DFT results

Within HSE06, Zr2N2Te [I4/mmm] is found to have a magnetic moment per formula unit of 0.00 μB.

Within r2SCAN+rVV10, Fr5Am2S4ICl8 [Immm] is found to have a magnetic moment per formula unit of 0.00 μB.

FeMoO4 [Pnc2] was studied in r2SCAN+U, where its magnetic moment per formula unit equals 0.00 μB.

Within r²SCAN, Co2RhPt [Cmcm] is found to have a total spin moment per formula unit of 5.55 μB.

MnCdTe2 [R3m] was studied in LAK (remark: not the ground state), where its total magnetic moment equals 5.0 μB/formula unit.

Na2O5WZn [P4/nmm, no. 129] was studied in r²SCAN, where its total spin moment equals 0.00 μB per formula unit.

Within HSE06+D3, LiOH·H2O [C2/m, no. 12] is found to have a total spin moment of 0.00 μB per formula unit.

BCuO2 [R-3m, no. 166] was studied in r²SCAN, where its magnetic moment per formula unit equals 0.00 μB.